Computed values

* Zr2Co (space group I4/mcm): HISS+SOC volume of the unit cell 220.1 Å³, number of formula units Z 4
* MgScAlSe4 (space group Pnma): r2SCAN meta-GGA volume of the unit cell 672.3 Å³, number of formula units Z 4
* Ba3 Bi2 In9 (space group Immm): r2SCAN meta-GGA volume of the unit cell (28 atoms) 884.2 Å³
* Ge3N4 (space group P31c): r2SCAN meta-GGA volume of the unit cell (28 atoms) 347.1 Å³
* Ca3 Cu2 Mg1 (space group P4/mmm): DFT-LDA volume of the unit cell (6 atoms) 137.8 Å³
* K1 O2 Rb1 Tl2 (space group Cm): PET-OMat-S+D3(BJ) (machine-learned potential) volume of the unit cell 294.0 Å³, number of atoms in the cell 12
* CdO (space group Fm-3m): DFT (PBEsol) volume of the unit cell 104.3 Å³, number of atoms in the cell 8
* Cd1 Cu2 Se1 Sn1 Te3 (space group Cm): HSE06 hybrid DFT volume of the unit cell 464.3 Å³, number of formula units Z 2